r²SCAN run on HfAu3 (space group I4/mmm, #139) finished: density = 17.71 g/cm³, mean distance to the nearest neighbour = 2.898 Å, lattice constant a = 4.320 Å, lattice constant c = 7.730 Å, mean distance from the Hf site to its 12 nearest neighbours = 2.951 Å
r²SCAN run on Y2Os (space group Pnma) finished: density = 8.47 g/cm³, energy above competing phases = 66 meV/atom, cohesive energy = 5.65 eV/atom, states at Fermi level = 0.37 per eV per atom
r²SCAN run on TiCuGaAl (space group Pmmm) finished: density = 6.040 g/cm³, mean distance to the nearest neighbour = 2.691 Å, lattice constant a = 3.763 Å, lattice constant b = 3.849 Å, lattice constant c = 3.950 Å, mean distance from the Ti site to its 12 nearest neighbours = 2.726 Å
r²SCAN+U run on Mn2O(PO4) (space group C2/c) finished: density = 3.97 g/cm³
HSE06 run on BiInTe2 (space group R-3m) finished: density = 7.12 g/cm³, energy above competing phases = 65 meV/atom
r²SCAN run on Ba8V15TcO40(SeO3)8 (space group Pm, #6) finished: density = 4.40 g/cm³, energy above competing phases = 5 meV/atom, cohesive energy = 5.36 eV/atom
r²SCAN run on cinnabar (HgS) (space group P3221) finished: density = 7.602 g/cm³, mean distance to the nearest neighbour = 2.381 Å, lattice constant c = 9.647 Å; vs expt.: density = 8.09 g/cm³ (cinnabar), a = 4.15, c = 9.51 Å (cinnabar)
r²SCAN run on Tl4Ba3V2O8TeBr2 (space group P-3m1, #164) finished: density = 6.07 g/cm³, cohesive energy = 4.78 eV/atom
r²SCAN+rVV10 run on amorphous Si0.77Y0.18Ca0.05OxNy (N/(N+O) = 0.43) (remark: a learned potential made the glass) finished: density = 3.19 g/cm³
r²SCAN+U run on CuCoF3 (space group Pmma, #51) finished: density = 4.57 g/cm³, energy above competing phases = 166 meV/atom
HSE06 run on BaC2 (space group C2/m, #12) finished: density = 3.837 g/cm³, mean distance to the nearest neighbour = 1.818 Å, lattice constant a = 8.061 Å, lattice constant b = 4.394 Å, lattice constant c = 8.296 Å, β of the conventional cell = 108.1 °; vs expt.: BaC2 (tetragonal, I4/mmm): density = 3.895 g/cm³ (X-ray)
r²SCAN+rVV10 run on amorphous As35Sb31Se21Te13 (remark: a learned potential made the glass) finished: density = 5.35 g/cm³